Computed values

- rhombohedral Cd1 Hg1 Se1 Te1 (space group R3m): r2SCAN+rVV10 net magnetic moment μ 0.00 μB per atom
- monoclinic Br7 Sb1 Tl4 (space group C2/m): r2SCAN+rVV10 energy above hull (E_hull) 63 meV/atom, E_coh 2.69 eV per atom, theoretical density 5.89 g cm⁻³, energy of formation including the spin-orbit interaction -0.748 eV per atom
- Pd3Pt4In (space group I4/mmm): r²SCAN per-atom electron population of the occupied In(5p) states 2.0, occupied In 5p band centre relative to EF -4.43 eV
- orthorhombic Bi1 S1 Te2 Y4 (space group Imma): SevenNet-0 (machine-learned potential) mean atomic volume 28.1 Å3/atom
- trirutile CoTa2O6: r2SCAN+U and HSE06 electronic dielectric constant 4.81, ionic dielectric constant ε_ion 25.8, refractive index 2.19, n_max − n_min 0.080, reflectivity below the band gap 0.140, αel 13.8 Å³ per formula unit
- orthorhombic Al2 In3 Sb5(100) surface (space group Imm2), d_slab = 9.0 Å: GGA-PBEsol E_vac − E_VBM 4.72 eV
- monoclinic C1 N1 V4 (space group P21/c): r²SCAN average Bader charge of V 0.93 e, average Bader charge of C -1.95 e, average Bader charge of N -1.78 e
- tetragonal Cu2 O8 Sr5 (space group I4/mmm), neutral strontium-site vacancy (V_Sr) (site 2 of 2), supercell of 45 atoms: DD-RSH-CAM (remark: doubtful) calculated largest eigenvalue gap in the neighborhood of the Fermi level 1.376 eV
- rhombohedral In1 Sc1 Se2(11-20) surface (space group R3m), d_slab = 7.6 Å: HISS+SOC calculated Eg^dir 1.583 eV
- CsTlPb (space group Cm): r²SCAN ε2 at 0.5 eV excluding the intraband (Drude) term 0.18, ε2 at 0.75 eV excluding the intraband (Drude) term 1.7, ε2 at 1 eV excluding the intraband (Drude) term 6.9, ε2 at 1.25 eV excluding the intraband (Drude) term 7.8, ε2 at 1.5 eV excluding the intraband (Drude) term 7.3, ε2 at 2 eV excluding the intraband (Drude) term 11
- orthorhombic B4 Cr3 Mo3 (space group Amm2): r²SCAN worst-axis ρ0λ 21.5 ×10⁻¹⁶ Ω m²
- trigonal Al1 F6 Ni1 Tl1 (space group P312), +3.6% (0001) biaxial strain: MACE-MPA-0 (machine-learned potential) energy relative to the unstrained structure 14.29 meV/atom, mean biaxial stress (tension positive) 3.840 GPa
- TbGa (space group Cmcm): r²SCAN average interband ε₂ between 800 and 2500 nm 23
- CaIrBO5 (space group P-1): r²SCAN calcium electric field gradient (Vzz) 5.07 ×10²¹ V/m², quadrupole asymmetry parameter for calcium 0.68, absolute value of the nuclear quadrupole coupling constant of calcium 5.01 MHz, highest pure quadrupole resonance frequency of calcium 1.02 MHz, quadrupole asymmetry parameter for boron 0.95
- monoclinic Al2 Au1 Pd8 (space group C2/m): r²SCAN worst-axis ρ0λ 15.6 ×10⁻¹⁶ Ω m²
- tetragonal Co4 Si5 (space group I4/mmm): SOGGA calculated energy band gap 0.00 eV